First-principles data

(NO2)SbF6 (space group Cmmm, no. 65)
functional: hybrid DFT (HSE06)
theoretical minimum vertical gap between the valence and conduction bands: 6.16 eV

RhPt2, (001) film, about 12 Å thick, with Pd for the outermost Pt
functional: DFT (PBEsol)
electron work function: 5.20 eV

HfSiO4 (space group I41/amd), Ti on Hf's site next to interstitial H
functional: PBE0
binding energy of the complex for (Ti_Hf–H_i)¹⁺ from Ti_Hf⁰ + H_i¹⁺ (> 0 is attractive): 0.25 eV
binding energy of the complex for (Ti_Hf–H_i)⁰ from Ti_Hf¹⁻ + H_i¹⁺ (> 0 is attractive): 0.71 eV
binding energy of the complex for (Ti_Hf–H_i)²⁻ from Ti_Hf¹⁻ + H_i¹⁻ (> 0 is attractive): -0.29 eV
binding energy of the complex for (Ti_Hf–H_i)³⁻ from Ti_Hf²⁻ + H_i¹⁻ (> 0 is attractive): -0.46 eV

C7H7Cl2CuN7 (space group P-1, no. 2)
functional: r²SCAN+D3(BJ)
lowest zone-center optical phonon frequency (negative if imaginary): 22.90 1/cm

SrPtO3 (space group Pnma, no. 62)
functional: r²SCAN+rVV10
V/N: 13.7 Å3/atom

Sr2MgAg (space group R3m, no. 160)
functional: DFT (PBEsol)
density of states N(E) averaged over approximately E_F ± 0.2 eV: 0.760 states/eV per atom
mean Fermi velocity ⟨v_F⟩: 4.687 10⁵ m/s
polycrystalline shear modulus in the Voigt-Reuss-Hill approximation: 7.69 GPa
Hill Young's modulus E_H: 20.28 GPa
second-order elastic constant C11: 35.92 GPa
second-order elastic constant C12: 20.38 GPa

Zr3N (space group R-3c, no. 167)
functional: DFT (r2SCAN)
V/N: 18.3 Å3/atom

Ba6AsSe2Br3 (space group C2/m, no. 12)
functional: r²SCAN+rVV10
N(E_F): 0.34 per eV per atom

NaCoH2BP2O9 (space group P21/c, no. 14)
functional: r²SCAN+U
hole effective mass along b: 14 m0
m_h* (∥ c): 17 m0

Y3CSe2 (space group Immm)
functional: DFT (r2SCAN)
visible transmittance T_vis at a film thickness of 10 nm: 55 %
hyperbolic window width: 0.23 eV
avg. Im ε_inter for λ from 800 to 2500 nm: 1.7

rhombohedral LiPb(11-20)/hexagonal BN(0001) junction
functional: r²SCAN+rVV10
remark: this method failed a lab check: work of separation
ideal work of separation: 0.295 J/m²

A15 Cr
functional: DFT (PBEsol)
theoretical bandgap energy: 0.00 eV
lab value: Cr (phase not stated): band gap = 0 eV (metallic, no gap)

Y3AgPd2Si2Ge (space group Amm2), +3% uniaxial strain along [100]
functional: BLYP
density of states N(E) averaged over approximately E_F ± 0.2 eV: 0.591 states/eV per atom

PtS2Cl2 (space group C2/m), +2.4% uniaxial strain along [010]
functional: vdW-DF-cx
lowest zone-center optical phonon frequency (negative if imaginary): 107.4 1/cm

FeAmTeO6 (space group P-31c, no. 163)
functional: r²SCAN+U
nearest-neighbour Te–O distance: 1.93 Å
nearest-neighbour Fe–O distance: 2.03 Å
nearest-neighbour Am–O distance: 2.39 Å

Cu3TaTe4 (space group P-43m, no. 215), temperature: 300, bands: hse06, carriers: holes, doping: 19
functional: r²SCAN's bands fitted to HSE06's (with spin-orbit coupling)
E_g used (HSE06+SOC): 1.59 eV

Ag6(BO4)(SO4) (space group I41/amd, no. 141)
functional: hybrid DFT (HSE06)
theoretical bandgap energy: 0.00 eV

matlockite-type CaClF
functional: DFT (r2SCAN)
energy separation between the two highest valence bands: 0.00 eV

Y7WSi8O28 (space group P1, no. 1)
functional: DFT (r2SCAN)
V/N: 12.7 Å3/atom

HfWS2Te2 (space group P-6m2, no. 187)
functional: r²SCAN+rVV10
lowest zone-center optical phonon frequency (negative if imaginary): 21.66 1/cm

Mg4LaCd (space group P4/mmm)
functional: hybrid DFT (HSE06)
remark: without LO-TO splitting
ω_max(Γ): 221 1/cm

L12 NbIr3(111) on a hexagonal AlN(11-20) substrate
functional: r²SCAN+rVV10 with HSE06 band edges
remark: this method failed a lab check: a barrier's change between two metals on one substrate
n-SBH: 3.08 eV
p-SBH: 2.56 eV

K3Ag2Zr4F23 (space group P21/c, no. 14)
functional: DFT (r2SCAN)
paramagnetic Curie temperature θ_p: 0.35 K

C26H38CuN4O8 (space group P1)
functional: r²SCAN+rVV10
E_form: -0.30 eV atom⁻¹